First-principles data

Hf₄Ge₂CN (P-3m1) / r2SCAN / orbital-resolved DOS at E_F for Hf 5d (eV⁻¹ per Hf atom): 0.48 / orbital-resolved DOS at E_F for Ge 4s (eV⁻¹ per Ge atom): 0.027 / orbital-resolved DOS at E_F for Ge 4p (eV⁻¹ per Ge atom): 0.30 / orbital-resolved DOS at E_F for C 2p (eV⁻¹ per C atom): 0.062 / orbital-resolved DOS at E_F for N 2p (eV⁻¹ per N atom): 0.073
La5Ge3F (I4/mcm) / r2SCAN / orbital-resolved DOS at E_F for La 5d (eV⁻¹ per La atom): 1.02 / orbital-resolved DOS at E_F for La 4f (eV⁻¹ per La atom): 0.096 / orbital-resolved DOS at E_F for Ge 4s (eV⁻¹ per Ge atom): 0.013 / orbital-resolved DOS at E_F for Ge 4p (eV⁻¹ per Ge atom): 0.14 / orbital-resolved DOS at E_F for F 2p (eV⁻¹ per F atom): 0.050
Ni3PtAl4 (R3) / r2SCAN / orbital-resolved DOS at E_F for Ni 3d (eV⁻¹ per Ni atom): 0.29 / orbital-resolved DOS at E_F for Pt 5d (eV⁻¹ per Pt atom): 0.13 / orbital-resolved DOS at E_F for Al 3p (eV⁻¹ per Al atom): 0.16
Mg₁₇YBa (R3m) / r2SCAN / orbital-resolved DOS at E_F for Ba 5d (eV⁻¹ per Ba atom): 1.31 / orbital-resolved DOS at E_F for Y 4d (eV⁻¹ per Y atom): 1.51
Zn₃W₄Sc₂C₃ (C2/c) / r2SCAN / orbital-resolved DOS at E_F for Sc 3d (eV⁻¹ per Sc atom): 0.64 / orbital-resolved DOS at E_F for W 5d (eV⁻¹ per W atom): 0.69 / orbital-resolved DOS at E_F for Zn 3d (eV⁻¹ per Zn atom): 0.017 / orbital-resolved DOS at E_F for C 2p (eV⁻¹ per C atom): 0.10
AgCu₇ (I4/mmm) / r2SCAN / orbital-resolved DOS at E_F for Cu 3d (eV⁻¹ per Cu atom): 0.091 / orbital-resolved DOS at E_F for Ag 4d (eV⁻¹ per Ag atom): 0.054
Ni₅Sb (Cmme) / r2SCAN / orbital-resolved DOS at E_F for Ni 3d (eV⁻¹ per Ni atom): 1.20 / orbital-resolved DOS at E_F for Sb 5s (eV⁻¹ per Sb atom): 0.055 / orbital-resolved DOS at E_F for Sb 5p (eV⁻¹ per Sb atom): 0.25
ZrNiPdGa (F-43m) / r2SCAN / orbital-resolved DOS at E_F for Zr 4d (eV⁻¹ per Zr atom): 0.96 / orbital-resolved DOS at E_F for Ni 3d (eV⁻¹ per Ni atom): 0.89 / orbital-resolved DOS at E_F for Pd 4d (eV⁻¹ per Pd atom): 0.37 / orbital-resolved DOS at E_F for Ga 4s (eV⁻¹ per Ga atom): 0.030 / orbital-resolved DOS at E_F for Ga 4p (eV⁻¹ per Ga atom): 0.45